HSE06 gives BaYbPBr in R3m a calculated smallest direct gap of 1.05 eV.
v2-sregTM predicts that a neutral Ga vacancy in W2GaSi3 in P4mm (24-atom cell) has a density of states N(E) averaged over approximately EF ± 0.4 eV of 0.467 states/eV per atom.
r²SCAN+rVV10 predicts that Sr2Cu2Cl7 in C2/m has a local magnetic moment on Cu of 0.36 μ_B.
r²SCAN shifted to the HSE06 gap + spin-orbit coupling gives KNaTeBr6 in P312 an optical absorption edge at 1 μm⁻¹ (direct transitions only) of 2.89 eV, a calculated offset of the absorption onset above the band gap of 0.04 eV, an optical absorption edge at 10 μm⁻¹ (direct transitions only) of 2.97 eV, an optical absorption coefficient for vertical transitions at a wavelength of 589 nm of 0.00 per μm and an ideal PCE at 0.5 μm absorber thickness (direct transitions only) of 5.9 %.
r2SCAN gives the (0001) surface of Li2ZrF6 in P-31m (ending in half a plane of Li over 3 F, from the bulk band edges) a surface electron affinity χ of 0.9 eV.
r²SCAN+rVV10 gives C15H10ClNOS2 in P-1 a zz component of the O electric-field-gradient tensor in its principal axis system of -15.0 ×10²¹ V/m², a η of the EFG at O of 0.06, an O quadrupolar coupling magnitude of 9.26 MHz, a highest O NQR frequency of 2.78 MHz, a zz component of the N electric-field-gradient tensor in its principal axis system of -8.23 ×10²¹ V/m² and a η of the EFG at N of 0.19.
r2SCAN gives the (10-10) BaGa4O7 surface in P6_3/m (BaGa2O4 termination above Ga4O6, from the bulk band edges) a VBM depth below vacuum of 6.6 eV.
PBEsol gives Zr3GeO in Cmcm a density of states N(E) averaged over approximately EF ± 0.2 eV of 0.408 states/eV per atom.